Mg3AsN (space group P4/mbm) was studied in r²SCAN, where its E_form equals -0.89 eV/atom.
ordered Hf0.5Zr0.5Zn2 (space group Immm) was studied in PET-OMAD-S (machine-learned potential) (remark: without LO-TO splitting), where its highest phonon wavenumber at q = 0 (without LO–TO splitting) equals 239 cm^-1.
Within rev-vdW-DF2, SeS (space group P1) (under 3 GPa) (remark: doubtful: it relaxed to a cell whose proportions differ from the given one's by over 8%) is found to have a directionally averaged hole effective mass (harmonic mean) of 0.253 m0.
Within r²SCAN + SOC, holes in Li2CdSiO4 (space group Pmn21) is found to have a 300 K Seebeck coefficient when doped to 1e+18 carriers per cubic centimeter of 736 uV/K, a 300 K Seebeck coefficient when doped to 1e+19 carriers per cubic centimeter of 538 uV/K, a 300 K Seebeck coefficient when doped to 1e+20 carriers per cubic centimeter of 341 uV/K and a 300 K Seebeck coefficient when doped to 1e+21 carriers per cubic centimeter of 161 uV/K.
Pb2PuO5 (space group C2/m) was studied in r²SCAN, where its Pu-projected spin moment magnitude from a calculation with spin-orbit coupling equals 1.68 Bohr magnetons.
Within r²SCAN0, ordered Mg0.375Zn0.625S0.625Se0.375 (space group P3m1) is found to have a calculated band-gap energy of 3.69 eV.
Experimentally, Cu3Sn (Pmmn) has a density of 8.9 g/cm³ (orthorhombic Cu3Ti type). ε-Cu3Sn (space group Pmmn) was studied in GGA-PBEsol, where its mass density equals 9.30 g/cm³, its energy above the convex hull of competing phases equals 14 meV/atom and its DOS(EF) equals 0.25 per eV per atom.
Y4AsTe2S (space group P2/m) was studied in r²SCAN+rVV10, where its cell volume per atom equals 25.7 Å^3/atom.
Within r²SCAN+rVV10 with HSE06 band edges, hexagonal MoS2 (0001) covered by cubic Na (110) (remark: this method failed a lab check: a barrier's change between two metals on one substrate) is found to have an n-type SBH of 0.43 eV and a p-type SBH of 1.02 eV.
Within r²SCAN, α-MgSO4 is found to have a calculated band-gap energy of 6.59 eV.
GdY7O12 (space group I212121) was studied in r²SCAN, where its average QTAIM charge of Gd equals 2.12 e, its average QTAIM charge of Y equals 2.21 e and its average QTAIM charge of O equals -1.47 e.
Within r²SCAN, Mg2NiIr3Si4 (space group P-4m2) is found to have a Ni 3d contribution to N(EF) in states per eV per Ni atom of 0.34, an Ir 5d contribution to N(EF) in states per eV per Ir atom of 0.39 and a Si 3p contribution to N(EF) in states per eV per Si atom of 0.35.
Within r²SCAN+U, Pb3Cr2(PO4)4 (space group P21/c) is found to have an average QTAIM charge of Pb of 1.52 e, an average QTAIM charge of Cr of 2.01 e, an average QTAIM charge of P of 3.87 e and an average QTAIM charge of O of -1.50 e.
Y2Te4SO14 (space group P-1) was studied in r²SCAN, where its effective mass mn* for electrons 12° away from [01−1] equals 1.5 m0, its effective mass mn* for electrons 18° away from [111] equals 2.4 m0 and its effective mass of conduction electrons along a direction inclined 24° to the reciprocal lattice vector a* equals 6.5 m0.
Within GGA-PBEsol, LaPt2PdSi2 (space group P-3m1) is found to have a K0 of 150 GPa.
ordered Ba0.5Sr0.25Ca0.25Se (space group P2/m) was studied in GGA-PBEsol (remark: doubtful), where its me* equals 0.40 m0.
CsTcO4 (space group Pnma) was studied in HSE, where its calculated band-gap energy equals 5.09 eV.
Within r²SCAN shifted to the HSE06 gap, ordered Ba0.5Sr0.5ZrO3 (space group P4/mmm) is found to have a photon energy hν at the 1 per micron onset of direct absorption of 5.15 eV, a calculated absorption onset energy minus bandgap of 0.38 eV, a photon energy hν at the 10 per micron onset of direct absorption of 5.68 eV, a direct optical absorption coefficient α at λ = 589 nm of 0.00 per μm and a theoretical maximum power conversion efficiency of a 0.5 μm thick solar cell from direct absorption of 0.0 %.
ZrNb2Mo3 (space group P4/mmm) was studied in PET-OMAD-S (machine-learned potential), where its wavenumber of the lowest-lying optical phonon at the Brillouin zone centre (negative if imaginary) equals 69.22 cm^-1.
Within r²SCAN+rVV10, a-AsSe (atomic ratio As:Se = 18:82) (remark: a learned potential made the glass) is found to have a harmonic specific heat at 100 K of 0.229 J/(g K), a harmonic specific heat at 150 K of 0.268 J/(g K), a harmonic specific heat at 200 K of 0.288 J/(g K), a harmonic specific heat at 250 K of 0.298 J/(g K), a harmonic specific heat at 300 K of 0.304 J/(g K) and a harmonic specific heat at 400 K of 0.310 J/(g K).
Within r²SCAN, Pd3Au7 (space group C2/m) is found to have an ε2^inter(0.5 eV) of 67, an ε2^inter(0.75 eV) of 17, an ε2^inter(1 eV) of 18, an ε2^inter(1.25 eV) of 20, an ε2^inter(1.5 eV) of 18 and an ε2^inter(2 eV) of 14.
Within r²SCAN+rVV10, the (331) half-Heusler ScNiSb surface (ISPIN = 1) (remark: may be polar) is found to have a surface energy σ of 1.90 J/m2.
AlGaS2Se (space group Cmc21) was studied in HSE06+D3, where its cell volume per atom equals 20.9 Å^3/atom.
Within r²SCAN, Y4MnN5 (space group Cmcm) is found to have a maximum on-site magnetic moment of 2.79 Bohr magnetons, a spontaneous magnetization of 0.00 T, an absolute value of the spin polarization at EF of 0.00 % and a magnetic energy difference ΔE = E_other − EFM (lowest-energy other order) of -61 meV per magnetic atom.